Simulation summary

formula  symmetry  case  functional  remark  result
orthorhombic RbDy2Cl7  #62  -  r2SCAN+rVV10  -  isochoric specific heat at 298 K 0.359 J/(g K)
β-Al2TiO5  Cmcm  Hf substituting for Ti, 1 in 6  DFT (r2SCAN)  doubtful: two programs disagree under PBEsol  substitution energy -0.7 eV
C6H14CuO8  P21/c  -  r2SCAN+rVV10  -  net moment 0.0 μB per atom
tetragonal ordered TlI0.8Cl0.2  #79  -  r2SCAN+rVV10  -  energy of formation -0.8 eV per atom
tetragonal CaAgAl3  #107  -  DFT (r2SCAN)  -  elastic constant (C11) 109 GPa; elastic constant (C12) 33.8 GPa; elastic constant (C13) 60.6 GPa; elastic constant (C33) 101 GPa; elastic constant (C44) 39.4 GPa; elastic constant (C66) 42.6 GPa
cubic Mg2RuH6  #225  -  DFT (r2SCAN)  -  shear modulus 57.4 GPa; Young's modulus 139 GPa; Poisson ratio 0.21; density 3.59 g/cm³; hydrostatic bulk modulus 81.3 GPa; universal anisotropy index 0.00
tetragonal Ta2Zr2GeSi  #99  -  DFT (PBEsol)  -  lowest optical phonon at the zone centre (negative if imaginary) 58.28 cm⁻¹
monoclinic ordered GeSe0.5S0.5  #11  at 300 K  r2SCAN+rVV10  -  median speed (heat carriers along the worst direction) 1.3 km/s; median lifetime (heat carriers along the worst direction) 33 ps
hexagonal WN(10-10)/orthorhombic Zn2SnO4(010) [spinel (110)]  -  -  r2SCAN+rVV10 with HSE06 band edges  this method failed a lab check: a barrier's change between two metals on one substrate  electron barrier 0.10 eV; hole barrier 2.72 eV
In2ZnHfN4  Pm  -  MACE-MPA-0 (machine-learned potential)  -  lowest optical phonon at the zone centre (negative if imaginary) 75.35 cm⁻¹
monoclinic MgCo2V2O8  #12  -  r2SCAN+U  -  shear modulus 62.8 GPa; Young's modulus 163 GPa; Poisson ratio 0.30; density 4.32 g/cm³; hydrostatic bulk modulus 134 GPa; universal anisotropy index 0.09
tetragonal Li4Mn9Fe2GeO16  #115  -  r2SCAN+U  -  density 4.06 g/cm³; energy above competing phases 44 meV/atom
orthorhombic W5RuIr6  #71  -  DFT (r2SCAN)  -  unscreened plasma energy of free electrons 5.02 eV; least unscreened plasma energy over polarisations 4.48 eV; sunlight absorbed by an opaque piece 35 %; daylight through a 10 nm film 12 %; width of hyperbolic range 0.00 eV; mean interband ε2 from 800 to 2500 nm 61
monoclinic Ti6NbIn3  #11  -  DFT (r2SCAN)  -  energy of formation -0.2 eV per atom
Ba2FeInO5  Cmc21  at 300 K  r2SCAN+U  -  lattice thermal conductivity within one 100 nm grain (a) 3.0 W/(m K); lattice thermal conductivity within one 100 nm grain (b) 1.1 W/(m K); lattice thermal conductivity within one 100 nm grain (c) 1.4 W/(m K)
hexagonal PtAg2Cu3  #187  -  DFT (PBEsol)  -  volume 14 Å³ per atom